First-principles data

## RbMnThS4 (P-1)
HSE06 results
theoretical direct gap E_g^dir: 1.20 eV
theoretical band gap in the presence of spin-orbit coupling: 1.17 eV

## Tl2Fe(CO3)2 (C2/m)
HSE06 results
theoretical direct gap E_g^dir: 3.08 eV
theoretical band gap in the presence of spin-orbit coupling: 2.78 eV

## KCuCl2 (R-3m)
HSE06 results
theoretical direct gap E_g^dir: 5.09 eV
theoretical band gap in the presence of spin-orbit coupling: 4.71 eV

## RbCuTe (C2/m)
r²SCAN+rVV10 results
theoretical direct gap E_g^dir: 1.02 eV
theoretical band gap in the presence of spin-orbit coupling: 0.91 eV

## HfGeTe4 (Cm)
HSE06 results
theoretical direct gap E_g^dir: 1.03 eV

## Pb4(CO3)Cl6·H2O (P21/m)
HSE06 results
theoretical direct gap E_g^dir: 4.70 eV
theoretical band gap in the presence of spin-orbit coupling: 4.00 eV
theoretical min. direct gap (incl. SOC): 4.04 eV

## La2O2(O2) (C2/m)
HSE06 results
theoretical direct gap E_g^dir: 4.64 eV
theoretical band gap in the presence of spin-orbit coupling: 4.52 eV

## La3SbO7 (Cmcm)
GW (G₀W₀@r²SCAN) results
theoretical direct gap E_g^dir: 5.50 eV
quasiparticle residue at the top of the valence band: 0.77
quasi-particle pole strength at the conduction band bottom: 0.82
theoretical band gap in the presence of spin-orbit coupling: 5.13 eV
theoretical min. direct gap (incl. SOC): 5.49 eV

## NiCr2O4 (I41/amd)
HSE06 results
theoretical direct gap E_g^dir: 3.29 eV
experiment: NiCr2O4 (spinel, Fd-3m): optical gap = 1.8 eV (ceramic, 298 K, direct-transition plot, UV-Vis absorption)

## CsRbHf6O13 (Cm)
HSE06 results
theoretical direct gap E_g^dir: 6.40 eV

## AcCoIrO6 (P312)
r²SCAN+U results
theoretical direct gap E_g^dir: 0.79 eV
theoretical band gap in the presence of spin-orbit coupling: 0.42 eV

## Al2WN4 (R-3)
r2SCAN results
theoretical direct gap E_g^dir: 3.13 eV

## zinc blende magnesium selenide (F-43m)
HSE06+D3 results
theoretical direct gap E_g^dir: 3.82 eV
theoretical band gap in the presence of spin-orbit coupling: 3.68 eV
ρ_calc: 3.40 g/cm³
ΔE vs. competing phases: 92 meV atom⁻¹
experiment: band gap = 4.05 eV (zinc blende, 300 K); MgSe (rock salt, Fm-3m): density = 4.21 g/cm³

## GeAsP (P1)
HSE06 results
theoretical direct gap E_g^dir: 1.16 eV
theoretical band gap in the presence of spin-orbit coupling: 0.66 eV

## K2CeSb2S6 (C2/m)
HSE06 results
theoretical direct gap E_g^dir: 1.54 eV
theoretical band gap in the presence of spin-orbit coupling: 1.35 eV
theoretical min. direct gap (incl. SOC): 1.39 eV

## Mg2NF (I41/amd)
HSE06 results
theoretical direct gap E_g^dir: 3.70 eV